Calculated properties

PBEsol run on lead tin niobium oxide (Pb3SnNb2O9) in P4/mmm, #123 finished: unit cell volume = 199.8 Å³, number of formula units Z = 1
PET-MAD-S 1.6 (machine-learned potential) run on potassium thallium indium carbide (KTlIn2C2) in P-6m2, #187 finished: unit cell volume = 130.9 Å³, number of formula units Z = 1, volume per atom = 21.81 Å³
r²SCAN+U run on lanthanum nickel manganite (La2NiMnO6) in P-1, #2 finished: unit cell volume (30 atoms) = 366.3 Å³
PBE run on intermetallic NdFe4Sn2 in I4/mcm, #140 finished: unit cell volume (28 atoms) = 498.4 Å³
PET-OMAD-S (machine-learned potential) run on Cd3NSb in Pmmm, #47 finished: unit cell volume = 104.1 Å³, number of formula units Z = 1
PET-OMat-S (machine-learned potential) run on BaFeS2O8 in P-3m1 finished: unit cell volume = 182.0 Å³, number of atoms in the cell = 12, volume per atom = 15.16 Å³
SevenNet-l3i5 (machine-learned potential) run on TaCuGe in P4/nmm finished: unit cell volume (Z = 2) = 89.56 Å³
HSE12s run on intermetallic Rh2NiAl3 in P4/mmm, #123 finished: unit cell volume (6 atoms) = 75.29 Å³